Calculated properties

compound	space group	method	spread of the adsorption energy of H over BEEF-vdW's ensemble [eV]
CrFeCo₄Al₂ (01-18) surface	R-3m	the study of adsorption in BEEF-vdW (on RPBE's structures)	0.09